{"formula": "trigonal PdTeSe", "sg": "#156", "xc": "MS0", "unit cell volume (Z = 1) [Å³]": 65.10}